| Crystal | Symmetry | Case | Method | Result |
|---|---|---|---|---|
| ZnNi2Zr | P63/mmc | - | DFT-r2SCAN | imaginary dielectric function ε2 (interband only) at 3 eV 13; imaginary dielectric function ε2 (interband only) at 5 eV 8.8 |
| YRbSi2O6 | C2/c | - | DFT-r2SCAN | zz component of the Si electric-field-gradient tensor in its principal axis system -4.18 ×10²¹ V/m²; electric field gradient asymmetry η at the silicon nucleus 0.09 |
| AlCa3N3 | P21/c | Vac(Ca), crystallographic site 4e, x/a = 0.35, y/b = 0.72, z/c = 0.8 | DFT-HSE06 | E(−/2−) - E_VBM 0.78 eV; E_CBM - E(−/2−) 2.86 eV |
| NbAu3Zn2 | P4/mmm | - | DFT-r2SCAN | calculated band gap 0.00 eV |